According to r2SCAN meta-GGA, NaGdRhH6 (F-43m) has a gadolinium 5d occupation number per atom of 1.9, a mean energy of the filled gadolinium 5d states measured from the Fermi level of -4.84 eV, a gadolinium 4f occupation number per atom of 7.1, a mean energy of the filled gadolinium 4f states measured from the Fermi level of -6.54 eV, a rhodium 4d occupation number per atom of 8.3 and a mean energy of the filled rhodium 4d states measured from the Fermi level of -4.81 eV.
According to r2SCAN+rVV10, KNaMg2H2F4 (P4/mmm) has a density of 2.62 g/cm³, a ΔE vs. competing phases of 39 meV per atom and an E_coh per atom of 3.86 eV per atom.
At the r2SCAN+rVV10 with HSE06 band edges level, a F atom occupying an O lattice site in Cd(CH4N2S)2(SCN)2·2H2O (P-1) shows a (+1/-1) transition level above the valence band of 2.34 eV and a (+1/-1) transition level below the conduction band of 2.39 eV.
According to r2SCAN meta-GGA, YGaSi (Imma) has an unscreened plasma energy of the conduction electrons of 3.08 eV, a smallest principal value of unscreened ħω_p of 2.80 eV, a lowest plasmon energy of 15.04 eV, a solar absorptivity of the opaque material of 43 %, a VLT (10 nm film) of 22 % and a width of the energy range where the principal components of Re ε differ in sign of 0.00 eV.
At the r2SCAN meta-GGA level, Hf2NiAl8 (P4/mmm) shows a V/N of 16.2 A^3/atom.
At the r2SCAN meta-GGA level, CaZnSnO4 (Imma) shows an incompressibility of 135 GPa.
According to HSE06 hybrid DFT, RbAgPtCl6 (P312) has a calculated bandgap of 2.67 eV.
At the r2SCAN meta-GGA level, Dy3BeCrS7 (P6_3) (300 K) shows a κL ∥ a (within one 100 nm grain) of 1.0 W m⁻¹ K⁻¹, a b-axis κph within one 100 nm crystallite of 1.0 W m⁻¹ K⁻¹ and a κL along c in a single 100 nm grain of 2.3 W m⁻¹ K⁻¹.